Within r2SCAN meta-GGA, MnNiPd14 in P4/mmm is found to have a cell volume of 235.0 Å³ and a number of formula units Z of 1. AgCd2GaS4 in Pmn21 was studied in vdW-DF3-opt2, where its volume of the unit cell equals 374.4 Å³ and its number of atoms in the cell equals 16. RhPt3 in Pmmm was studied in PET-OMAD-S (machine-learned potential), where its cell volume (4 atoms) equals 58.47 Å³. Within PET-OMat-S (machine-learned potential), AlCoIrTi in Pmmm, orthorhombic is found to have a unit cell volume of 54.65 Å³, a number of formula units Z of 1 and a volume per atom of 13.66 Å³. Within HSE06 hybrid DFT, Mo<sub>3</sub>Nb<sub>3</sub>Si<sub>2</sub> in R32, rhombohedral is found to have a unit-cell volume (hexagonal axes) of 367.3 Å³ and a number of atoms in the cell of 24. KCuO2 in Cmcm was studied in PET-OMAD-S (machine-learned potential), where its volume of the unit cell (Z = 4) equals 275.8 Å³. Within DFT-LDA, Sc3ZnC in Pm-3m is found to have a unit cell volume of 85.55 Å³, a number of atoms in the cell of 5 and a volume per atom of 17.11 Å³. Within SOGGA11, Ti3Ni2Ga in P4/mmm is found to have a volume of the conventional unit cell (6 atoms) of 91.16 Å³. Within r2SCAN meta-GGA, NbO<sub>6</sub>Sr<sub>2</sub>Ti in I4/m, tetragonal is found to have a volume of the unit cell (Z = 2) of 250.3 Å³ and a volume per atom of 12.51 Å³. CuNiRu<sub>4</sub> in P3m1, trigonal was studied in r2SCAN meta-GGA, where its cell volume equals 77.28 Å³ and its number of formula units Z equals 1. F<sub>6</sub>IrZn in R-3, rhombohedral was studied in r2SCAN meta-GGA, where its unit cell volume (hexagonal axes, Z = 3) equals 298.3 Å³. Within r2SCAN+U, NiIrSbO6 in P42nm is found to have a unit cell volume of 195.3 Å³ and a number of atoms in the cell of 18. Within HSE06 hybrid DFT, orthorhombic barium disilicide is found to have a unit-cell volume (24 atoms) of 698.4 Å³. Within HISS, CNbTi in R-3m, rhombohedral is found to have a volume of the conventional unit cell (hexagonal axes) of 241.4 Å³ and a number of formula units Z of 6. Within r2SCAN meta-GGA, PtGeAs in P21/c is found to have a cell volume V (Z = 4) of 218.8 Å³. F<sub>8</sub>Li<sub>2</sub>Mn<sub>3</sub> in P-1, triclinic was studied in r2SCAN+U, where its volume of the conventional unit cell (Z = 1) equals 151.7 Å³. Cs<sub>2</sub>ILaO<sub>6</sub> in P6<sub>3</sub>mc, hexagonal was studied in r2SCAN+rVV10, where its conventional cell volume equals 369.8 Å³, its number of formula units Z equals 2 and its volume per atom equals 18.49 Å³. palladium dioxide (PdO<sub>2</sub>) in Pnnm, orthorhombic was studied in r2SCAN+rVV10, where its volume of the unit cell equals 465.4 Å³ and its number of formula units Z equals 14. AuZn<sub>3</sub> in P6<sub>3</sub>/mmc, hexagonal was studied in r2SCAN meta-GGA, where its conventional cell volume (Z = 2) equals 128.9 Å³. antimonyl chloride (SbOCl) in R-3, rhombohedral was studied in r2SCAN+rVV10, where its conventional cell volume (hexagonal axes) equals 2582 Å³, its number of formula units Z equals 36 and its volume per atom equals 23.91 Å³. Ba<sub>3</sub>O<sub>9</sub>SnTi<sub>2</sub> in P4/mmm, tetragonal was studied in MACE-MPA-0 (machine-learned potential), where its unit cell volume equals 203.9 Å³ and its number of formula units Z equals 1. AgAl in P3m1, trigonal was studied in PET-OMat-S (machine-learned potential), where its cell volume V (Z = 2) equals 68.29 Å³. Si<sub>4</sub>TaTi in Amm2, orthorhombic was studied in DFT (PBE), where its unit-cell volume equals 176.8 Å³ and its number of atoms in the cell equals 12. FeMn in Pm-3m, cubic was studied in DFT (PBE), where its unit cell volume equals 22.20 Å³ and its number of formula units Z equals 1.